## As2 Se2 Te1 (C2/m, #12)
HSE06 results
calculated smallest direct gap: 0.97 eV

## Li1 Na1 Se1 (Pnma, #62)
HSE06 results
calculated smallest direct gap: 3.55 eV

## Cu1 Ga1 Se4 Zn2 (P2221, #17)
r²SCANh results
calculated smallest direct gap: 1.54 eV
mass density: 5.42 g/cm^3
energy relative to competing phases: 3 meV/atom

## As1 Cl1 K2 Mn1 (P4/nmm, #129)
HSE06 results
calculated smallest direct gap: 1.61 eV

## Na1 Se2 Ta1 (P63/mmc, #194)
HSE06 results
calculated smallest direct gap: 1.60 eV

## Al2 As2 K2 O7 (R-3m, #166)
HSE06 results
calculated smallest direct gap: 5.84 eV

## Rb2BaCaBr6 (Fm-3m)
HSE06 results
calculated smallest direct gap: 5.05 eV

## Na1 O2 Y1 (R-3m, #166)
PBE results
calculated smallest direct gap: 4.26 eV

## Na2 S1 (I41/acd, #142)
r2SCAN results
calculated smallest direct gap: 2.96 eV

## BaZn2P2 (I4/mmm)
HSE06 results
calculated smallest direct gap: 0.93 eV

## Rb2TlBiF6 (R3)
HSE06 results
calculated smallest direct gap: 5.48 eV

## double perovskite Ba2LuNbO6
HSE06 results
calculated smallest direct gap: 4.53 eV

## K1 Li1 O2 Zn1 (Pnma, #62)
HSE06 results
calculated smallest direct gap: 3.86 eV

## Al1 In1 Mg1 Te4 (I-4, #82)
HSE06 results
calculated smallest direct gap: 1.81 eV

## B2 K2 O6 Zr1 (R-3m, #166)
HSE06 results
calculated smallest direct gap: 5.31 eV

## I7 Sc3 Te1 (P3m1, #156)
HSE06 results
calculated smallest direct gap: 2.43 eV

## rock-salt CaO
HSE06 results
calculated smallest direct gap: 5.73 eV
experiment: smallest direct gap = 6.88 eV (NaCl structure, 2 K, at X)

## La2Y2N2S3 (C2/m)
PBE results
calculated smallest direct gap: 1.31 eV

## CsVCl3 (P63/mmc)
r²SCAN+U+rVV10 results
calculated smallest direct gap: 3.33 eV

## CaThF6 (P-6)
PBE0 results
calculated smallest direct gap: 10.26 eV
mass density: 5.32 g/cm^3
energy relative to competing phases: 15 meV/atom

## half-Heusler LiAlSi
HSE06 results
calculated smallest direct gap: 2.29 eV

## C1 K2 N2 (I4/mmm, #139)
r2SCAN results
calculated smallest direct gap: 2.48 eV

## Be4 Na1 P3 (P-3m1, #164)
HSE06 results
calculated smallest direct gap: 2.11 eV

## Cs1 K4 O3 Rb1 (I4mm, #107)
r2SCAN results
calculated smallest direct gap: 2.50 eV